Computed values

Within r2SCAN+rVV10, CdGaON (space group Pca21) is found to have a mass that the first step takes up as Mg of 2.9 %.